{"compound": "YGa3Si", "space_group": "#12", "method": "r2SCAN meta-GGA", "K_0 [GPa]": 71}
{"compound": "NbRuCo2", "space_group": "P4/mmm", "system": "on the lattice of VRuCo2", "method": "BEEF-vdW", "net spin moment [μ_B/atom]": 0.00}
{"compound": "K2Tl2MnO6", "space_group": "C2/m", "method": "r2SCAN shifted to the HSE06 gap", "calculated optical absorption onset relative to E_g [eV]": 0.41, "absorption threshold for vertical transitions at α = 10 μm⁻¹ [eV]": 3.45, "coefficient of direct absorption for 589 nm light [per μm]": 0.00, "ideal solar conversion efficiency of a 0.5 micron thick PV cell without phonon-assisted absorption [%]": 4.6}
{"compound": "monolayer WSi2N4 on TiN(110)", "method": "r2SCAN+rVV10", "work of adhesion W_adh for rigid separation [J/m²]": 0.671, "vertical distance between the monolayer and the surface [Å]": 2.68, "contact work function [eV]": 3.08, "vacuum-level shift ΔE_vac upon sheet adsorption [eV]": -0.164}
{"compound": "Ba2CaCo2O6", "space_group": "R-3m", "method": "r2SCAN+U", "first-neighbor distance r(Co–O) [Å]": 1.76, "first-neighbor distance r(Ca–O) [Å]": 2.32, "first-neighbor distance r(Ba–O) [Å]": 2.74}
{"compound": "CsScTe2", "space_group": "R-3m", "method": "SevenNet-l3i5 (machine-learned potential)", "remark": "without LO-TO splitting", "highest optical phonon frequency at Γ [cm-1]": 221}
{"compound": "Mn2CoGa3", "space_group": "#123", "method": "r2SCAN meta-GGA", "K_0 [GPa]": 111}
{"compound": "Rh2CuAl4", "space_group": "P4/mmm", "method": "r2SCAN meta-GGA", "DOS at the Fermi level [per eV per atom]": 0.40}